First-principles data

Y2FeAlO6 (space group P2_1/c, No. 14) was studied in r2SCAN+U, where its rms displacement at 298 K (Al, a) equals 0.059 Å, its rms displacement at 298 K (Al, b) equals 0.060 Å, its rms displacement at 298 K (Al, c) equals 0.058 Å, its rms displacement at 298 K (O, a) equals 0.070 Å, its rms displacement at 298 K (O, b) equals 0.070 Å and its rms displacement at 298 K (O, c) equals 0.071 Å.
NbRhPt4 (space group C2/m) was studied in r2SCAN, where its interband ε2 (3 eV) equals 24 and its interband ε2 (5 eV) equals 7.7.
Y2GeO5 (space group Pnma) (at 600 K) was studied in r2SCAN, where its median free path (heat carriers) equals 32 nm, its median speed (heat carriers) equals 3.6 km/s and its median lifetime (heat carriers) equals 8.6 ps.
CuCrTiS4 (space group P2/m) was studied in r2SCAN, where its field gradient Vzz (Cr) equals 1.08 ×10²¹ V/m², its field gradient's asymmetry (Cr) equals 0.46, its quadrupole coupling size (Cr) equals 3.90 MHz, its highest NQR line (Cr) equals 2.02 MHz, its field gradient Vzz (Ti) equals 1.40 ×10²¹ V/m² and its field gradient's asymmetry (Ti) equals 0.55.
La6Mg2CoRu (space group Fm-3m) was studied in r2SCAN, where its energy of formation equals -0.12 eV/atom.
Within r2SCAN shifted to the HSE06 gap, RbLiO (space group Pnma, No. 62) is found to have a refractive index at long wavelengths of 1.69, an electronic permittivity of 2.86, a refractive index at 589 nm of 1.73, a birefringence at long wavelengths of 0.103, a birefringence at 589 nm of 0.117 and a Abbe number of 27.
Within vdW-DF, the (101) surface plane of La4YSn3 (space group I4/mcm, No. 140) (slab thickness = 13.9 Å) (remark: doubtful: it includes the strain energy of another functional's geometry) is found to have a surface energy of 0.93 J/m2.
Within r2SCAN+U, MgMnF5 (space group P-1, No. 2) is found to have a mean on site force constant (Mg) of 172 N/m, a mean on site force constant (Mn) of 426 N/m and a mean on site force constant (F) of 132 N/m.
Li6Tl3In (space group P2_1/m, No. 11) was studied in r2SCAN, where its field gradient Vzz (In) equals 3.99 ×10²¹ V/m², its field gradient's asymmetry (In) equals 0.39, its quadrupole coupling size (In) equals 74.5 MHz and its highest NQR line (In) equals 12.3 MHz.
Ca2LaFe2GaO8 (space group Pm) was studied in r2SCAN+U, where its volume equals 12.2 Å³/atom.
Hole carriers in K2AgNbS4 (space group Fddd, No. 70) was studied in r2SCAN+SOC, where its highest power factor over relaxation time (300 K) equals 10 ×10¹⁰ W/(m K² s), its highest power factor over relaxation time (600 K) equals 24 ×10¹⁰ W/(m K² s) and its highest power factor over relaxation time (900 K) equals 35 ×10¹⁰ W/(m K² s).
ScPd2Ag (space group P4/mmm, No. 123) was studied in r2SCAN, where its volume equals 16.7 Å³/atom.